Computed values

V4WC4P [R-3m, no. 166] was studied in LDA, where its D(E) averaged from about 0.2 eV below to about 0.2 eV above E_F equals 0.695 states/eV per atom.